DFT results

When TiMoN (titanium molybdenum nitride) (space group I41md, No. 109) (+1% uniaxial strain along [110]) is calculated with r2SCAN, the mean density of states in a window of roughly ±0.2 eV centred on E_F is 0.691 states/eV per atom, the E_strain is 1.073 meV per atom and the σ (uniaxial, tension positive) is 2.944 GPa.
We ran PBEsol on intermetallic TiV5 (space group P-3m1, No. 164) and found that its mean density of states in a window of roughly ±0.2 eV centred on E_F is 1.769 states/eV per atom.